Simulation summary

When the thallium ruthenium iodide TlRuI3 in #62 is calculated with HSE06, the computed electronic band gap is 1.92 eV.

We ran r2SCAN+rVV10 with HSE06 band edges on tetragonal MgF2(110) on top of cubic NbFeSb(110) and found that its VBO (film − the substrate) is -6.29 eV and its CBO (film − the substrate) is 2.09 eV.

When Ba2LuCmO6 in #225 is calculated with r²SCAN, the mean Bader effective charge Q_B of Ba is 1.59 e, the mean Bader effective charge Q_B of Lu is 2.18 e, the ⟨q_Bader⟩(Cm) is 2.31 e and the mean Bader effective charge Q_B of O is -1.28 e.

When the cesium iron fluoride Cs7Fe4F15 in #14 is calculated with r2SCAN+U, the electron effective mass for density of states calculations is 0.52 mₑ, the 300 K effective density of conduction-band states N_C is 9.3e+18 cm⁻³, the energy of the next same-spin conduction band above the lowest conduction band is 0.27 eV, the hole density-of-states effective mass is 27 mₑ, the effective density of states for holes at T = 300 K is 3.5e+21 cm⁻³ and the separation of the two highest valence bands in the VBM spin channel is 0.00 eV.

We ran r²SCAN on Hf4NbC5 in R-3m and found that its volume per atom is 12.2 Å^3/atom.

We ran r²SCAN on ordered ZnSe0.75S0.25 in #160 (at 300 K) and found that its lattice thermal conductivity is 15 W m-1 K-1, its phonon thermal conductivity of the isotopically pure crystal is 16 W m-1 K-1, its lattice thermal conductivity at a grain size of 100 nm is 6.3 W m-1 K-1, its thermal diffusivity due to phonons is 8.6 mm²/s, its volumetric specific heat at constant volume is 1.77 MJ/(m³ K) and its heat-capacity-weighted anharmonic linewidth (% of frequency) is 1.4.

When the cerium copper ruthenium silicide Ce2CuRuSi2 in #115 (-1.5% biaxial strain in the (001) plane) is calculated with r²SCAN, the computed electronic band gap is 0.00 eV.

We ran r²SCAN on NbON in #12 and found that its C44 is 46.4 GPa, its C55 is 49.1 GPa, its C66 is 56.2 GPa, its C15 is -0.5 GPa, its C25 is -4.6 GPa and its C35 is -10.3 GPa.

When intermetallic SrPtAgGa2 in #129 is calculated with r²SCAN, the width of the hyperbolic region is 0.00 eV and the mean interband ε″ (800–2500 nm) is 41.

When Sr2Rh2As2N in C2/m is calculated with r²SCAN, the Rh 4d orbital occupancy per atom is 8.2, the normalized first moment of the occupied Rh 4d projected density of states about E_F is -3.37 eV, the As 4s orbital occupancy per atom is 1.7, the normalized first moment of the occupied As 4s projected density of states about E_F is -11.76 eV, the As 4p orbital occupancy per atom is 3.9 and the normalized first moment of the occupied As 4p projected density of states about E_F is -3.74 eV.

We ran r²SCAN on Ba3IrC3N3 in #176 and found that its mean onsite force constant of the barium atoms is 77 N/m, its mean onsite force constant of the iridium atoms is 433 N/m, its mean onsite force constant of the carbon atoms is 551 N/m and its mean onsite force constant of the nitrogen atoms is 419 N/m.

When 3R-Lu2CCl2 (+1% uniaxial strain along [1-100]) is calculated with LDA (VWN), the computed lowest direct bandgap is 0.898 eV.

We ran r2SCAN + spin-orbit coupling on LBO (LiB3O5) and found that its VB spin splitting is 0.00 meV and its conduction band spin-splitting energy is 0.00 meV.

When GeSe2 in #122 is calculated with HSE06, the volume per atom is 28.7 Å^3/atom.

When intermetallic FeZn2Al in #139 is calculated with r²SCAN, the ρλ figure of merit along the worst transport axis is 24.5 ×10⁻¹⁶ Ω m².

We ran r2SCAN+rVV10 on cubic Mg2Si(111)/cubic CaF2(111) and found that its ideal work of separation is 0.46 J m⁻², its minimum distance across the interface d_min is 2.05 Å and its interface dipole is 1.15 eV.

We ran r2SCAN+rVV10 on C20H14N4 in #2 and found that its electron effective mass for density of states calculations is 6.6 mₑ, its 300 K effective density of conduction-band states N_C is 4.3e+20 cm⁻³, its energy separation between the two lowest conduction bands is 1.30 eV, its m_h is 3.7 mₑ, its hole density-of-states effective mass is 4.3 mₑ and its effective density of states for holes at T = 300 K is 2.2e+20 cm⁻³.

We ran r²SCAN on the calcium manganese carbide Ca2Mn2C3 in #12 and found that its C46 is 9.2 GPa.

We ran HSE06 on the Cl-Cl pair (Cl_O–Cl_O) in wurtzite ZnO and found that its pair binding energy (Cl_O• + Cl_O• -> (Cl_O-Cl_O)••, energy released on pairing) is -0.49 eV.

We ran r2SCAN + spin-orbit coupling on electrons in tetragonal ZrOS in P4/nmm and found that its Seebeck coefficient α for a doping density of 1e+18/cm³ at 900 K is -536 μV K⁻¹, its Seebeck coefficient α for a doping density of 1e+19/cm³ at 900 K is -341 μV K⁻¹ and its Seebeck coefficient α for a doping density of 1e+20/cm³ at 900 K is -159 μV K⁻¹.

We ran r²SCAN on the scandium rhodium aluminum boride Sc2Rh5AlB2 in #127 and found that its free-carrier plasma energy without interband screening is 2.60 eV, its smallest principal value of unscreened ħω_p is 2.09 eV, its total solar absorptance of an opaque surface is 49 %, its visible transmittance T_vis at a film thickness of 10 nm is 25 % and its mean interband ε″ (800–2500 nm) is 27.

When Ga2B2N3P in #160 is calculated with PBEsol, the computed lowest direct bandgap is 0.805 eV.

We ran r2SCAN+rVV10 on Cs2SrGeCl6 in Fm-3m and found that its E_hull is 46 meV/atom, its cohesive energy of the solid is 3.65 eV atom⁻¹ and its mass per unit volume is 3.29 g/cm³.

We ran HSE06 + spin-orbit coupling on the junction between InAs and Al0.9375In0.0625As, (001) orientation, at the in-plane lattice constant of InP and found that its CBO (second layer − the first layer) is 0.847 eV, its VBO (first layer − the second layer) is 0.494 eV, its computed band gap of the first layer is 0.319 eV and its computed band gap of the second layer is 1.660 eV.